Calculated properties

Ag1 Co1 Se2 [C2/m] by HSE06 => cell volume V (8 atoms) 161.1 Å³
C [Fd-3m] by SCC-DFTB+LJ (tight binding) => volume of the unit cell (8 atoms) 45.96 Å³
Co5GaBC [Imm2] by HSEsol (remark: doubtful: it relaxed to a cell whose proportions differ from the given one's by over 8%) => conventional cell volume 156.6 Å³, number of formula units Z 2, volume per atom 9.789 Å³
Al4 As3 In3 P4 [R3m] by GGA-PBEsol => volume of the unit cell (hexagonal axes) 988.5 Å³, number of atoms in the cell 42, volume per atom 23.54 Å³
Ag3 Ba1 Zn2 [P6/mmm] by r2SCAN+rVV10 => cell volume 125.7 Å³, number of atoms in the cell 6
Cl5 Eu4 H3 [P-42m] by r²SCAN => cell volume (Z = 1) 249.1 Å³, volume per atom 20.76 Å³
Cr1 N2 Zr1 [P4/mmm] by GGA-PBEsol => cell volume V (Z = 1) 42.17 Å³, volume per atom 10.54 Å³
O7 Pb1 Ti3 [R-3] by r²SCAN => cell volume (hexagonal axes, Z = 6) 916.1 Å³
Ge1 Mn1 S4 [C2/m] by r2SCAN+rVV10 => unit cell volume (Z = 2) 227.5 Å³, volume per atom 18.96 Å³
Cu4 Ga1 Mg1 [F-43m] by r²SCAN => unit cell volume (24 atoms) 321.6 Å³
ordered W0.5Mo0.5Si2 [P4/mmm] by SCAN+rVV10 => unit cell volume 79.61 Å³, number of atoms in the cell 6
Au1 Ca1 Ga1 [Imm2] by r²SCAN => cell volume 256.7 Å³, number of atoms in the cell 12
Ag1 Bi3 Se6 [P-1] by r²SCAN => unit cell volume 280.8 Å³, number of formula units Z 1
Cr1 Ir1 [Cmmm] by SevenNet-l3i5 (machine-learned potential) => unit-cell volume (Z = 4) 106.2 Å³
Au1 Pd2 Zr1 [Fmmm] by HSE06 => conventional cell volume 266.3 Å³, number of formula units Z 4
wurtzite CdSe [P6_3mc] by GGA-PBEsol => volume of the conventional unit cell 113.0 Å³, number of atoms in the cell 4
F1 La4 N1 Pb1 Sn1 [Pmn2_1] by r²SCAN => unit cell volume (16 atoms) 466.6 Å³, volume per atom 29.16 Å³
high cristobalite (SiO2) by MACE-MPA-0 (machine-learned potential) => cell volume (Z = 8) 415.0 Å³
C2 Si1 Zr1 [P3m1] by GGA-PBE => cell volume (Z = 2) 107.7 Å³, volume per atom 13.46 Å³
CuGe2P3 [Cc] by HSE06 => unit cell volume 461.8 Å³, number of formula units Z 4, volume per atom 19.24 Å³
TiTe3 [Cmcm] by r2SCAN+D3(BJ) => cell volume (Z = 4) 438.2 Å³, volume per atom 27.39 Å³
Al1 Cr1 O3 [R-3] by r²SCAN => volume of the unit cell (hexagonal axes) 272.4 Å³, number of formula units Z 6
TiO [Pm-3m] by GFN1-xTB (tight binding) => cell volume (6 atoms) 66.24 Å³
Y4Cu3Zn [P4/mmm] by MACE-MPA-0 (machine-learned potential) => conventional cell volume 173.8 Å³, number of formula units Z 1
Sr2CrRuO5 [I4mm] by r²SCAN => volume of the conventional unit cell (Z = 2) 236.3 Å³
1T-TiSe2 [P-3m1] by LDA => cell volume (3 atoms) 60.07 Å³
Lu2CuFeO5 [Pmn21] by r2SCAN+U => volume of the unit cell 237.1 Å³, number of formula units Z 2
Ag1 Cu1 In2 [P-6m2] by HSE06 => cell volume (4 atoms) 78.80 Å³
Al1 Ba1 Fe1 H6 [P312] by r²SCAN => volume of the unit cell 92.34 Å³, number of formula units Z 1
In1 Nb2 O8 Sc1 [P2] by MACE-MPA-0 (machine-learned potential) => volume of the conventional unit cell (12 atoms) 148.2 Å³
CdReO4Br [C2/m] by r²SCAN => unit cell volume 602.0 Å³, number of formula units Z 4
Br3 F1 H2 Sc2 [P3m1] by HSE06+D3 => unit cell volume (Z = 1) 138.5 Å³, volume per atom 17.32 Å³